First-principles data

With r²SCAN+rVV10, we obtain for a-Si49C51 (at.%, density 2.547 g/cm³) (remark: a learned potential made the glass) a Young's modulus of 232.799 GPa, a mean bond length of 1.928 Å, a formation energy of 0.268 eV/atom and a pressure of -12.138 GPa.
Calculations on BaSrZn2Sn2 in P-3m1 with HSE06 hybrid DFT yield a theoretical band gap of 0.0 eV.
With r²SCAN0, we obtain for a neutral Ga-on-Al antisite defect (site 4 of 4) in Al4Ga4N7P in Cm, monoclinic (32 atoms/cell) a theoretical widest gap near the Fermi level of 1.833 eV and a theoretical gap between filled and empty levels of 1.833 eV.
Calculations on Ta2LiNaS4 in P-3m1, trigonal ((0001) biaxial strain, ε = -1%) with r2SCAN meta-GGA yield an energy relative to the unstrained cell of 2.517 meV/atom and a mean in-plane stress, positive in tension of -2.456 GPa.
With r2SCAN meta-GGA, we obtain for rock-salt chromium nitride a mean Bader charge (Cr) of 1.61 e and a mean Bader charge (N) of -1.61 e.
With r2SCAN meta-GGA, we obtain for Ga4InAg8 in C2/m, monoclinic a nearest neighbours (Ag–Ga) of 2.83 Å and a nearest neighbours (Ag–In) of 2.92 Å.
With r²SCAN+rVV10, we obtain for Ge4SiC3 in Pmm2, orthorhombic (pressurized to 2 GPa) a volume of 16 Å³/atom.
With DFT (PBEsol), we obtain for a neutral Al-on-Co antisite defect in Al4CoTi in Amm2, orthorhombic (36 atoms/cell) a density of states within about 0.4 eV of the Fermi level of 0.532 states/eV per atom.
With r²SCAN+rVV10, we obtain for Ba2TeSe5 in Cm an elastic constant (C11) of 51.6 GPa, an elastic constant (C12) of 22.8 GPa, an elastic constant (C13) of 22.5 GPa, an elastic constant (C22) of 74.7 GPa, an elastic constant (C23) of 21.4 GPa and an elastic constant (C33) of 48.4 GPa.
Calculations on CdK2GeTe4 in I-42m, tetragonal with MACE-MPA-0 (machine-learned potential) yield a formation energy of -0.6 eV/atom.
With r2SCAN meta-GGA, we obtain for TaHf2B6 in P6/mmm, hexagonal a shear modulus of 239 GPa and a Young's modulus of 556 GPa.
With DFT (PBEsol), we obtain for ordered Ga0.8Al0.2As in I-4, tetragonal ((001) biaxial strain, ε = +1.5%) a lowest optical phonon at the zone centre (negative if imaginary) of 85.74 cm⁻¹.